rhombohedral Zr₂VAl₃ [No. 166], +2.4% uniaxial strain along [0001] / PBEsol / lowest zone-center optical phonon frequency (negative if imaginary) 131.6 cm-1
orthorhombic Al₃P₂As [No. 44], at 2 GPa / r²SCAN / lowest zone-center optical phonon frequency (negative if imaginary) 117.1 cm-1 / isotropic average of the lattice thermal conductivity tensor at room temperature 54.28 W/(m·K) / average κ_L at room temperature (isotopically pure) 54.28 W/(m·K)